Simulation summary

Crystal; Space group; Method; Result
Ba2Ni5Zn12; R-3m; r²SCAN; density of electronic states at ε_F 0.51 per eV per atom
Fe2PdSb6; Pnnm; r2SCAN+rVV10; atomic volume 21.1 Å³/atom
Y2Pd4CuAs3; P-4m2; r²SCAN; "4s-projected electron count per As site in the occupied bands 1.6; barycentre of the filled part of the As 4s band referenced to the Fermi energy -12.03 eV; 4p-projected electron count per As site in the occupied bands 3.8; barycentre of the filled part of the As 4p band referenced to the Fermi energy -4.15 eV"
monolayer α-In2Se3 (tetrahedral In down) on a HfTe2 electrode; -; r2SCAN+rVV10; "unrelaxed separation energy per unit area 0.263 J/m²; interlayer distance 3.32 Å; contact work function 4.88 eV; vacuum-level shift ΔE_vac upon sheet adsorption 1.36 eV"